DFT results

ZrTaVO7 (space group P2/c, monoclinic)
functional: r2SCAN+rVV10
total magnetic moment per formula unit: 0.00 μB

Mo4InSe8 (space group F-43m)
functional: PBEsol
total magnetic moment per formula unit: 0.86 μB